Simulation summary

orthorhombic Ni₈Sn₂Sb (nickel tin antimonide) [Immm, orthorhombic] | DFT-r2SCAN | cell volume (Z = 2) 294.5 Å³
orthorhombic intermetallic YTi₃Bi₄ [Fmmm, orthorhombic] | DFT-r2SCAN | conventional cell volume 1510 Å³ | number of atoms in the cell 64 | volume per atom 23.60 Å³
orthorhombic SnO₂ (stannic oxide) [Pbca, orthorhombic] | DFT-PBEsol | unit cell volume 305.5 Å³ | number of formula units Z 8
trigonal WAlCN [P3m1, trigonal] | DFT-PBEsol | unit cell volume 46.92 Å³ | number of atoms in the cell 4